With PET-MAD-S 1.6 (machine-learned potential), we obtain for rhombohedral TaZrCN in R3m, no. 160 a cell volume (hexagonal axes, 12 atoms) of 141.4 Å³.
With r²SCAN+rVV10, we obtain for monoclinic GeTeS in P2_1/c, no. 14 a cell volume of 1397 Å³ and a number of atoms in the cell of 48.
Calculations on rhombohedral LiAg2SbCl6 in R3, no. 146 with r2SCAN yield a cell volume (hexagonal axes) of 719.7 Å³ and a number of formula units Z of 3.
Calculations on Pt3TeS3Se2 in Cm with LDA yield a cell volume of 337.1 Å³ and a number of formula units Z of 2.
Calculations on cubic Lu3PbC in Pm-3m, no. 221 with MACE-MPA-0 (machine-learned potential) yield a cell volume (5 atoms) of 110.2 Å³.
Calculations on rhombohedral CuCNSe in R3m, no. 160 with PET-OMAD-S (machine-learned potential) yield a cell volume (hexagonal axes, 12 atoms) of 229.2 Å³ and a volume per atom of 19.10 Å³.
Calculations on CuPt-ordered InGaSb2 with PET-MAD-S 1.6 (machine-learned potential) yield a cell volume (hexagonal axes) of 384.1 Å³ and a number of formula units Z of 3.
Calculations on TiP-type zirconium monoarsenide in P6_3/mmc, no. 194 with PET-OMAD-S (machine-learned potential) yield a cell volume of 159.0 Å³, a number of formula units Z of 4 and a volume per atom of 19.88 Å³.
With r2SCAN, we obtain for V3N2 in R-3c a cell volume (hexagonal axes) of 291.3 Å³ and a number of formula units Z of 6.
With MACE-MPA-0 (machine-learned potential), we obtain for HfMn3Li8 in P3m1 (remark: not the ground state) a cell volume of 190.9 Å³, a number of atoms in the cell of 12 and a volume per atom of 15.91 Å³.
With r2SCAN, we obtain for cubic barium stannate a cell volume of 70.50 Å³ and a number of formula units Z of 1.
Calculations on trigonal LiCrAsI in P3m1, no. 156 with PBE yield a cell volume (4 atoms) of 87.35 Å³ and a volume per atom of 21.84 Å³.